Computed values

orthorhombic CsNaFeO3 (Cmcm)
functional: r²SCAN+U
electrons per atom (filled shells, Cs 5p): 5.9
band centre from the valence band top (filled shells, Cs 5p): -7.32 eV
electrons per atom (filled shells, Fe 3d): 5.7
band centre from the valence band top (filled shells, Fe 3d): -5.11 eV
electrons per atom (filled shells, O 2p): 5.1
band centre from the valence band top (filled shells, O 2p): -2.48 eV